DFT results

With PET-OMat-S (machine-learned potential), we obtain for rhombohedral AgI6LiPb2 in #146 a unit cell volume (hexagonal axes, 30 atoms) of 1170 Å³ and a volume per atom of 39.01 Å³.

Calculations on cubic AgBC4N4 in #215 with r2SCAN yield a unit cell volume of 188.8 Å³ and a number of atoms in the cell of 10.

With PBEsol, we obtain for trigonal C3MoSi2 in #156 a unit cell volume (Z = 1) of 66.52 Å³ and a volume per atom of 11.09 Å³.

Calculations on tetragonal As3Ba7N2 in #139 with PBEsol yield a unit cell volume (Z = 2) of 750.8 Å³.

Calculations on LiNbO3-type LiO3Ta with SevenNet-l3i5 (machine-learned potential) yield a unit cell volume (hexagonal axes) of 327.4 Å³ and a number of formula units Z of 6.

With OFR2, we obtain for Ca2Au2AsP in P3m1 (remark: doubtful) a unit cell volume of 126.8 Å³ and a number of atoms in the cell of 6.

With r2SCAN, we obtain for cubic BH10Li4N3 in #199 a unit cell volume of 1151 Å³ and a number of atoms in the cell of 144.

With SevenNet-l3i5 (machine-learned potential), we obtain for monoclinic AlGa5N6 in #8 a unit cell volume (Z = 2) of 277.0 Å³ and a volume per atom of 11.54 Å³.

With PET-OMat-S (machine-learned potential), we obtain for orthorhombic Cu3Ir4Ni in #42 a unit cell volume of 425.6 Å³ and a number of atoms in the cell of 32.

Calculations on trigonal O2Sc2Se in #164 with r2SCAN+rVV10 yield a unit cell volume of 70.98 Å³ and a number of formula units Z of 1.

Calculations on hexagonal CNb in #194 with MEAM (force field) yield a unit cell volume of 143.0 Å³ and a number of atoms in the cell of 12.

Calculations on tetragonal Ag5Zn2 in #139 with r2SCAN yield a unit cell volume (Z = 2) of 228.6 Å³ and a volume per atom of 16.33 Å³.

Calculations on hexagonal CrPb2 in #180 with PBEsol yield a unit cell volume (Z = 3) of 220.9 Å³ and a volume per atom of 24.55 Å³.

Calculations on CdI2-type S2Si with BEEF-vdW yield a unit cell volume of 58.85 Å³ and a number of formula units Z of 1.

With PET-MAD-S 1.6 (machine-learned potential), we obtain for tetragonal Au3CaY2 in #123 a unit cell volume of 141.1 Å³ and a number of atoms in the cell of 6.

Calculations on tetragonal Lu2PbPd2 in #127 with PBEsol yield a unit cell volume of 208.4 Å³ and a number of atoms in the cell of 10.

Calculations on La2Zr2O7 in Fd-3m with vdW-DF-cx yield a unit cell volume (88 atoms) of 1246 Å³.

With vdW-DF2, we obtain for tetragonal N3Y4 in #139 a unit cell volume (14 atoms) of 250.3 Å³.

With r2SCAN, we obtain for orthorhombic Co5P3Sr in #63 a unit cell volume of 470.9 Å³ and a number of atoms in the cell of 36.

Calculations on B2 AuGd with r2SCAN yield a unit cell volume of 47.42 Å³, a number of atoms in the cell of 2 and a volume per atom of 23.71 Å³.

With PBEsol, we obtain for monoclinic O4TaTi in #13 a unit cell volume of 132.5 Å³ and a number of formula units Z of 2.

Calculations on monoclinic Ba2Ge3Pd2Si3 in #5 with r2SCAN yield a unit cell volume of 416.1 Å³, a number of atoms in the cell of 20 and a volume per atom of 20.80 Å³.

Calculations on trigonal CrIn2O6 in #162 with PBEsol yield a unit cell volume (Z = 1) of 100.5 Å³.

With r2SCAN, we obtain for Ca5Ag4Sn in P4/mmm a unit cell volume of 256.4 Å³ and a number of atoms in the cell of 10.

Calculations on trigonal Hg4Mg4S7Se in #156 with r2SCAN yield a unit cell volume of 396.6 Å³, a number of atoms in the cell of 16 and a volume per atom of 24.79 Å³.

Calculations on tetragonal AuGa2MnRh2Ti2 in #115 with r2SCAN yield a unit cell volume of 113.4 Å³ and a number of atoms in the cell of 8.

With PBEsol, we obtain for tetragonal As4Cd2SiSn in #82 a unit cell volume (16 atoms) of 411.9 Å³ and a volume per atom of 25.74 Å³.

With PBEsol, we obtain for HfTaC2 in R-3m a unit cell volume (hexagonal axes) of 138.2 Å³ and a number of atoms in the cell of 12.

Calculations on tetragonal Al2As2BSb in #119 with r2SCAN yield a unit cell volume of 259.9 Å³ and a number of atoms in the cell of 12.

With r2SCAN, we obtain for BaNiGe in Pnma a unit cell volume of 302.5 Å³, a number of formula units Z of 4 and a volume per atom of 25.21 Å³.

With PBEsol, we obtain for hexagonal LaPdSi in #194 a unit cell volume (6 atoms) of 130.6 Å³.

With SG4, we obtain for BaSrTe2 in R-3m a unit cell volume (hexagonal axes) of 466.0 Å³ and a number of formula units Z of 3.